First-principles data

Q: What does DFT (r2SCAN) give for scheelite-type rubidium perrhenate?
A: The cell volume V (Z = 4) is 450.7 Å³.

Q: What does DFT (LDA) give for orthorhombic Ag$_{5}$AuInSn in I2$_{1}$2$_{1}$2$_{1}$?
A: The cell volume V is 561.7 Å³ and the number of formula units Z is 4.

Q: What does r²SCAN+D3 give for CaAlTeBr3 in P3m1?
A: The cell volume V (Z = 1) is 194.0 Å³.

Task: estimate the DFT (r2SCAN) result for triclinic K$_{2}$Ge$_{4}$Se$_{9}$ in P1.
Answer: cell volume V 435.3 Å³ and number of atoms in the cell 15

Q: What does DFT (r2SCAN) give for orthorhombic SrMgAgGa$_{2}$ in Imm2?
A: The cell volume V is 224.7 Å³ and the number of atoms in the cell is 10.

Task: estimate the DFT (r2SCAN) result for rhombohedral ruthenium (Ru) in R$\bar{3}$m.
Answer: cell volume V (hexagonal axes) 121.8 Å³ and number of atoms in the cell 9

Q: What does DFT (PBEsol) give for tetragonal LuCo$_{2}$Ge$_{2}$ in I4/mmm?
A: The cell volume V is 148.1 Å³ and the number of formula units Z is 2.

Task: estimate the r²SCAN+rVV10 result for monoclinic YBi$_{2}$SbTe$_{6}$ in C2/m.
Answer: cell volume V (Z = 4) 1410 Å³ and volume per atom 35.26 Å³

Task: estimate the PET-MAD-S 1.6 (machine-learned potential) result for rhombohedral Rh$_{2}$Pt$_{3}$Cu$_{2}$ in R3m.
Answer: cell volume V (hexagonal axes, 21 atoms) 293.6 Å³

Task: estimate the MACE-MPA-0 (machine-learned potential) result for tetragonal FePt$_{5}$Zn$_{4}$ in P4/mmm.
Answer: cell volume V (10 atoms) 144.5 Å³ and volume per atom 14.45 Å³

Task: estimate the DFT (r2SCAN) result for orthorhombic HfTaBC in Cmcm.
Answer: cell volume V 191.7 Å³ and number of formula units Z 4

Task: estimate the DFT (PBEsol) result for delafossite copper scandium oxide in R$\bar{3}$m.
Answer: cell volume V (hexagonal axes) 151.3 Å³ and number of atoms in the cell 12

Task: estimate the r²SCAN+rVV10 result for monoclinic CoGeS$_{4}$ in P2/m.
Answer: cell volume V 206.3 Å³ and number of formula units Z 2

Task: estimate the DFT (LDA) result for stillwellite-type lead borophosphate.
Answer: cell volume V (24 atoms) 275.4 Å³

Task: estimate the DFT (PBEsol) result for rhombohedral Au$_{2}$AlInO$_{4}$ in R$\bar{3}$m.
Answer: cell volume V (hexagonal axes, 24 atoms) 306.0 Å³

Task: estimate the DFT (r2SCAN) result for orthorhombic GaAl$_{2}$B$_{2}$As$_{5}$ in Imm2.
Answer: cell volume V 378.6 Å³, number of formula units Z 2 and volume per atom 18.93 Å³

Task: estimate the DFT (r2SCAN) result for triclinic ZnGaAlSe$_{3}$Te in P1.
Answer: cell volume V 181.2 Å³ and number of atoms in the cell 7

Q: What does DFT (r2SCAN) give for tetragonal Cu$_{3}$Be in P4/mmm?
A: The cell volume V (4 atoms) is 41.88 Å³.

Q: What does DFT (r2SCAN) give for monoclinic Ca$_{2}$ZnSi in P2$_{1}$/m?
A: The cell volume V (Z = 2) is 197.0 Å³ and the volume per atom is 24.63 Å³.

Task: estimate the PET-OMat-S (machine-learned potential) result for CoNi2Pd4Sb in P4/mmm.
Answer: cell volume V (Z = 1) 114.7 Å³

Q: What does DFT (PBEsol) give for rhombohedral Fe$_{4}$Ga$_{3}$Ge in R3?
A: The cell volume V (hexagonal axes, 24 atoms) is 299.5 Å³.

Q: What does DFT (r2SCAN) give for hexagonal Pd$_{2}$CuZn$_{3}$Al$_{3}$ in P$\bar{6}$2m?
A: The cell volume V is 127.4 Å³ and the number of formula units Z is 1.

Q: What does DFT (r2SCAN) give for ZnCr5S6 in P-31m?
A: The cell volume V (12 atoms) is 193.8 Å³ and the volume per atom is 16.15 Å³.

Q: What does DFT (r2SCAN) give for Ni2AuAgSn4 in P2/m?
A: The cell volume V is 157.1 Å³ and the number of formula units Z is 1.